Computed values

Task: estimate the r²SCAN result for La3Cu2Ag4 (space group C2/m).
Answer: interband ε_2 at 3 eV 6.6 and interband ε_2 at 5 eV 4.0

Task: estimate the r²SCAN+rVV10 with HSE06 band edges result for monoclinic InTaO4(110) grown on cubic CdS(110).
Answer: barrier height for holes going from the film to the substrate -1.77 eV and barrier height for electrons going from the substrate to the film 1.48 eV

Task: estimate the r²SCAN result for the (10-12) facet of H1 Si3 Y5 (space group P6_3/mcm).
Answer: work function 3.4 eV

Q: What does r²SCAN give for Ru3 W5 (space group Pm)?
A: The DOS near E_F (about ±0.2 eV) is 0.794 states/eV per atom.

Q: What does r²SCAN+rVV10 give for Cd1 Hg2 S3 (space group Cmc2_1)?
A: The F_vib(50 K) is 27 meV atom⁻¹, the F_vib(100 K) is 19 meV atom⁻¹, the F_vib(200 K) is -9 meV atom⁻¹, the F_vib(298 K) is -48 meV atom⁻¹, the F_vib(600 K) is -209 meV atom⁻¹ and the F_vib(1000 K) is -482 meV atom⁻¹.

Q: What does r²SCAN give for B2 Ga3 Ir6 Sn2 (space group P-62m) (remark: metallic, and in good metals electrons carry most of the heat)?
A: The ratio of bulk to shear moduli (K/G) is 2.23, the speed of sound (longitudinal) is 4.93 km s⁻¹, the transverse speed of sound is 2.61 km s⁻¹, the Debye velocity is 2.92 km s⁻¹, the Debye temperature is 352 K and the minimum lattice thermal conductivity is 0.92 W/m·K.

Measurements on ZnSiO3 (amorphous) find a density of 3.86 g/cm³ (glass).
Task: estimate the r²SCAN+U result for clinopyroxene ZnSiO3 (space group C2/c) (no spin).
Answer: mass density 4.24 g/cm³

Task: estimate the r²SCAN+rVV10 result for C16H16Np (space group P2_1/c).
Answer: net magnetization 0.11 T

Q: What does r²SCAN+rVV10 give for Na2SnCl6 (space group P21/c)?
A: The nearest-neighbour Sn–Cl distance is 2.44 Å and the nearest-neighbour Na–Cl distance is 2.80 Å.

Q: What does r²SCAN give for Ga2 La1 Mg6 (space group P4/mmm)?
A: The EFG V_zz (La) is 5.98 ×10²¹ V/m², the electric field gradient asymmetry η at the lanthanum nucleus is 0.00, the abs(C_Q) for La is 29.8 MHz, the highest-frequency La NQR line is 6.38 MHz, the EFG V_zz (Ga) is 2.86 ×10²¹ V/m² and the electric field gradient asymmetry η at the gallium nucleus is 0.00.

Task: estimate the r²SCAN result for Ta4AlC2P (space group P-6m2).
Answer: calculated SOC-corrected band gap 0.00 eV

Task: estimate the r²SCAN result for Mg2 Pt1 (space group I4/mcm).
Answer: median phonon energy weighted by contribution to the resistivity at 77 K 12 meV

Task: estimate the r²SCAN result for SrLa3Rh4O12 (space group Pm).
Answer: elastic constant C11 251 GPa, elastic constant C12 139 GPa, elastic constant C13 175 GPa, elastic constant C22 311 GPa, elastic constant C23 141 GPa and elastic constant C33 225 GPa

Task: estimate the r²SCAN result for Ti2Mo3 (space group R-3m).
Answer: mass density 8.08 g/cm³, signed distance to the hull of all other phases (positive above) 32 meV atom⁻¹, cohesive energy 5.34 eV per atom and DOS at E_F 1.04 per eV per atom

Task: estimate the r²SCAN + spin-orbit coupling result for Cr1 Ni1 Te3 (space group R-3).
Answer: local orbital moment on Ni for spin quantisation along the a axis 0.039 μB

Q: What does r²SCAN+rVV10 give for Ge1 Sb1 Te3 (space group P2_1/m)?
A: The nearest-neighbour Ge–Te distance is 2.76 Å and the nearest-neighbour Sb–Te distance is 2.99 Å.

Task: estimate the r²SCAN+rVV10 result for Ba2 Te4 Th1 (space group Pbam).
Answer: E_form -1.8 eV per atom

Task: estimate the BEEF-vdW result for Co1 Rh2 Ru2 (space group R3m) (remark: doubtful: it includes the strain energy of another functional's geometry).
Answer: E_form 0.1 eV per atom

Task: estimate the v2-sregTM result for a neutral Au vacancy in PtAu2Zn (space group P4/mmm) (32-atom cell).
Answer: DOS near E_F (about ±0.4 eV) 0.218 states/eV per atom

Q: What does r²SCAN+rVV10 give for Ba2 Sb4 Sn2 Sr1 (space group C2/m)?
A: The abs(C_Q) for Sr is 12.2 MHz, the highest-frequency Sr NQR line is 1.87 MHz, the EFG V_zz (Sn) is -11.4 ×10²¹ V/m² and the electric field gradient asymmetry η at the tin nucleus is 0.51.

Task: estimate the HSE06 result for Ga2 Pd1 Pt1 Ti2 (space group P-6m2) (at a pressure of 8 GPa).
Answer: min. optical phonon freq. at Γ (imag. as negative) 68.07 1/cm

Task: estimate the r²SCAN+U result for Hf1 Mn1 O6 Sr2 (space group C2/m).
Answer: maximum spin moment within an atomic sphere 2.57 μB

Q: What does r²SCAN give for Ce3 Na4 Pb1 S8 (space group R-3m)?
A: The plasma frequency is 0.13 eV, the v_F,rms is 0.10 ×10⁵ m/s, the resistivity–mean free path product (ρλ) is 394 ×10⁻¹⁶ Ω m², the lowest plasma frequency ω_p is 0.02 eV, the largest principal plasma frequency is 0.16 eV and the resistivity × MFP along the best axis is 270 ×10⁻¹⁶ Ω m².

Q: What does HSE12s give for a Cd substitutional on Mg (next to 12 Mg) in Mg3 Ru1 Sc2 (space group P4/mmm) (substitution level 1/27)?
A: The DOS near E_F (about ±0.4 eV) is 0.352 states/eV per atom.

Q: What does r²SCAN give for Hf1 Ti2 (space group P6/mmm)?
A: The L* is 81, the colour parameter a* is 0.00, the b* coordinate in CIELAB colour space is 4 and the metric chroma C*_ab is 4.

As measured, CuSe (Cmcm) has a formation enthalpy of -36.8 kJ/mol (β, 298 K).
Task: estimate the r²SCAN+rVV10 result for beta-copper(II) selenide.
Answer: E_form -0.1 eV per atom

Task: estimate the PBEsol result for Cs2 Hf1 Te10 Ti1 U2 (space group P2/m).
Answer: volume 32 A^3/atom

Q: What does HISS give for N2 Nb1 Y1 (space group P6_3/mmc) ((0001) biaxial strain, ε = +4.5%) (remark: without LO-TO splitting)?
A: The top zone-centre optical mode is 686 1/cm.

Task: estimate the PET-OMAD-S (machine-learned potential) result for Hf1 Pd2 Zr3 (space group P4mm).
Answer: shear modulus (VRH average) 37.51 GPa, E_VRH 102.2 GPa, C11 179.8 GPa, C12 91.85 GPa, C13 116.7 GPa and C33 124.3 GPa

Task: estimate the r²SCAN+rVV10 result for RaAl2S4 (space group Cccm).
Answer: electron band mass 0.68 m_e

Q: What does PET-MAD corrected by r²SCAN+rVV10, by classical dynamics give for Na13 Se20 Ta3 W2 (space group Cc) (element: Na, temperature: 600, vacancies: 2)?
A: The log10 of the Na tracer diffusion coefficient (or its upper bound) at 600 K with 2% Na vacancies, from MD with a DFT-corrected potential is -4.91 cm²/s, the base-10 logarithm of the partial ionic conductivity of sodium at 600 K with 2% of Na sites unoccupied (value or upper bound) is -0.07 log₁₀ of S/cm and the E_a for Na diffusion (2% Na-site vacancies, DFT-corrected MLIP-MD) is 0.11 eV.

Task: estimate the r²SCAN result for the (110) facet of Fe1 Ir4 (space group I4/m) (outermost layer half a layer of Fe, subsurface Ir).
Answer: work function 4.5 eV